DFT results

We ran r2SCAN on Sn$_3$RuCo$_2$Sc$_3$ in P-62m and found that its ΔH$_f$ is -0.47 eV/atom.
When ullmannite-type IrSbSe is calculated with r2SCAN, the max. thickness-shear k² is 0.1 %, the maximum e$_{31}$,f is 0.11 C/m² and the largest piezoelectric energy harvesting (PEH) figure of merit is 0.1 GPa.
We ran r2SCAN on CuLaP$_2$ in P4/nmm and found that its R(450 nm) is 40 %, its R(550 nm) is 37 %, its R(633 nm) is 37 % and its R(650 nm) is 37 %.
When NbEu$_3$O$_6$ in P2$_1$/c is calculated with r2SCAN, the site-resolved magnetic moment (Nb) is 0.04 Bohr magnetons.
We ran MS-PBEl on the (11-20) surface of GaZnMg in P-6m2 (13.0 Å film) and found that its WF is 4.15 eV.
When Rb3TcO4 in I-42m (-2% uniaxial strain along [100]) is calculated with RS-DDH, the theoretical electronic band gap is 3.36 eV.
We ran r2SCAN+U on BaAg23CdNi7F48 in P-1 and found that its volume is 13.8 Å3/atom.
When Nd$_2$CuS$_2$O$_{14}$Te$_2$ in P-1 is calculated with r2SCAN+U, the average spin moment per Cu atom including induced moments is 1 Bohr magnetons.
When amorphous Nb$_{0.53}$Ti$_{0.47}$O$_{2.265}$ is calculated with r2SCAN+rVV10 (remark: a learned potential made the glass), the mass per unit volume is 4.23 g cm⁻³.
When SnIn$_2$NiO$_6$ in R3 (at 300 K) is calculated with r2SCAN+U, the lattice thermal conductivity along the a axis is 11 W m-1 K-1, the LTC along the b-axis is 11 W m-1 K-1 and the c-axis phonon thermal conductivity k$_{ph}$ is 11 W m-1 K-1.
We ran r2SCANh on W$_4$Zn$_4$Na$_2$SiO$_{16}$F$_6$ in P-1 and found that its static dielectric constant ε$_0$ is 13.1.
When In$_3$CoY$_8$ in P6$_3$mc is calculated with r2SCAN, the ΔH$_f$ is -0.43 eV/atom.
When LaCu3S3 in R-3 is calculated with LDA, the theoretical widest DOS gap near the Fermi level E$_F$ is 1.010 eV and the theoretical energy gap between occupied and unoccupied states is 1.010 eV.
We ran r2SCAN+rVV10 on a neutral Si vacancy (site 4 of 8) in Zr3Ti4NiSi8 in Pm (32-atom cell) and found that its density of states within about 0.4 eV of the Fermi energy is 0.558 states/eV per atom.
When Hf$_7$Sr$_2$O$_{16}$ in R-3 is calculated with r2SCAN, the theoretical density is 8.92 g cm⁻³, the energy above the convex hull of competing phases is 4 meV/atom and the cohesive energy is 7.48 eV/atom.
When TiCu3 in Pmmn is calculated with r2SCAN, the average Ti vibrational frequency ω$_{av}$ is 222 cm^-1 and the average Cu vibrational frequency ω$_{av}$ is 165 cm^-1.